DFT results

A (01-12) slab of huntite-type lanthanum scandium borate (terminated by a half layer of O, with ScB, a half layer of O and O beneath) was studied in DFT-r2SCAN, where its filled surface-state level above E_v equals 0.36 eV, its E_CBM − E_SS (lowest unoccupied surface state) equals 0.31 eV and its direction-averaged surface stress (tensile positive) equals 1.1 N/m. Within r²SCAN+U, a (10-1) slab of monoclinic AgMo3O6(PO4)2 (space group P21/m) (O-terminated, with MoO3 beneath) is found to have a filled surface-state level above E_v of 0.38 eV and a direction-averaged surface stress (tensile positive) of 0.3 N/m. Within DFT-r2SCAN, the (011) surface of La2MoN4 (space group P21/c) (ending in N over N and LaN) is found to have a filled surface-state level above E_v of 0.24 eV, an E_CBM − E_SS (lowest unoccupied surface state) of 0.34 eV and a direction-averaged surface stress (tensile positive) of 0.3 N/m. Within DFT-r2SCAN, a (100) slab of monoclinic Cu2UO2(PO4)2 (space group C2/m) (terminated by a half layer of Cu, with 2 O beneath) is found to have a filled surface-state level above E_v of 1.22 eV and a direction-averaged surface stress (tensile positive) of -0.2 N/m.